DFT results

Formula; Symmetry; Method; Volume of the unit cell (6 atoms) [Å³]
Ni2IrGa3; P-3m1; r2SCAN; 76.26